Calculated properties

According to r2SCAN, CsAuAs₂ in R3̄ has a volume of the unit cell (hexagonal axes) of 1262 Å³, a number of formula units Z of 9 and a volume per atom of 35.06 Å³. According to PET-MAD-S 1.6 (machine-learned potential), Mg₂SeS in Fmm2 has a volume of the unit cell of 984.3 Å³ and a number of atoms in the cell of 32. According to PET-OMat-S (machine-learned potential), AgCdGaTe₃ in Cc has a volume of the unit cell of 799.7 Å³ and a number of atoms in the cell of 24. At the r2SCAN level, La₂NiZn in P2₁/m shows a volume of the unit cell (8 atoms) of 203.2 Å³ and a volume per atom of 25.40 Å³. According to PBEsol, BaGa2ZrO6 in R32 has a volume of the unit cell (hexagonal axes, Z = 3) of 347.6 Å³ and a volume per atom of 11.59 Å³. At the r2SCAN level, VMoReB₆ in P3m1 shows a volume of the unit cell (9 atoms) of 79.29 Å³. At the r2SCAN level, Fe₁₃Ir₃ in Pm3̄m shows a volume of the unit cell of 199.2 Å³, a number of formula units Z of 1 and a volume per atom of 12.45 Å³. At the r2SCAN level, HfWSi in Pnma shows a volume of the unit cell of 197.0 Å³ and a number of atoms in the cell of 12. According to PET-OMat-S (machine-learned potential), Co₃Ge₂Se₂ in R3̄m has a volume of the unit cell (hexagonal axes, 21 atoms) of 316.8 Å³. At the MACE-MPA-0 (machine-learned potential) level, CuAl in Pm3̄m shows a volume of the unit cell (Z = 1) of 26.45 Å³. According to r2SCAN, TaSi₂CGe₂ in Imm2 has a volume of the unit cell (12 atoms) of 212.6 Å³. According to SevenNet-0 (machine-learned potential), NiAs-type nickel(II) sulfide has a volume of the unit cell (4 atoms) of 53.09 Å³. According to HSE06, Ga₂AlPTe₃ in Cm has a volume of the unit cell (Z = 2) of 389.8 Å³. According to r2SCAN, Ca₂Au₃Sn in Pmm2 has a volume of the unit cell of 139.7 Å³ and a number of atoms in the cell of 6. According to HSE06, Mo₂SiGe in Pmmm has a volume of the unit cell of 59.02 Å³ and a number of formula units Z of 1. According to r2SCAN, SrPt₂Si₂ in I4/mmm has a volume of the unit cell of 185.7 Å³ and a number of atoms in the cell of 10.